Calculations on La<sub>2</sub>In<sub>2</sub>Sn (space group C2/m) with r²SCAN yield a permittivity at 633 nm (ε1) of 3.2 and a permittivity at 633 nm (ε2) of 18.
With PBEsol, we obtain for MgLa6Sn (space group P4/mmm) a density of states within about 0.4 eV of the Fermi level of 1.274 states/eV per atom.